DFT results

CaHf₂O₆Sr (Pmc2₁) / SevenNet-l3i5 (machine-learned potential) / lowest optical phonon at the zone centre (negative if imaginary): 82.43 cm⁻¹
CdHgZn4S6 (P3m1) / Stillinger-Weber (force field) / lowest optical phonon at the zone centre (negative if imaginary): 36.10 cm⁻¹
InLuSe₂ (Amm2) / PBEsol / lowest optical phonon at the zone centre (negative if imaginary): 40.44 cm⁻¹
AlLuMgO₄ (Imma), uniaxial strain ∥ [010]: +1% / r²SCAN / lowest optical phonon at the zone centre (negative if imaginary): 73.80 cm⁻¹ / mean electronic relative permittivity: 3.343 / long-wavelength refractive index (mean over directions): 1.828